Computed values

Within r2SCAN meta-GGA, ScIr₂Al [#123] is found to have an unscreened free-electron (Drude) plasma energy of 3.62 eV, a smallest principal value of unscreened ħω_p of 1.87 eV, a lowest plasmon energy of 18.23 eV, a solar absorptance of an opaque sample of 45 %, a light transmittance τ_v of a 10 nm layer of 20 % and a width of the hyperbolic region of 0.15 eV.
Within r2SCAN meta-GGA, AgGeTaO₅ [#15] (remark: doubtful) is found to have a directionally averaged hole effective mass (harmonic mean) of 4.512 m₀.
tetragonal CaTiO3 [I4/mcm] was studied in GW (G0W0 from r2SCAN), where its computed smallest direct gap equals 4.13 eV, its quasi-particle pole strength at the valence band top equals 0.74 and its Z factor at the conduction band edge equals 0.75. As measured, CaTiO3 (orthorhombic perovskite, Pnma) has a smallest direct gap of 3.5 eV (Gamma-Gamma, approximate).
Within r2SCAN meta-GGA, Y₂MgPt₃Si₄ [#115] is found to have an ω_p of 4.75 eV, a root mean square (RMS) electron velocity on the Fermi surface of 7.54 ×10⁵ m/s, a figure of merit ρ_0λ of 16.8 ×10⁻¹⁶ Ω m², a lowest Drude plasma frequency of 3.00 eV, a maximum plasma frequency of 5.42 eV and a ρ_0λ along the best axis of 13.0 ×10⁻¹⁶ Ω m².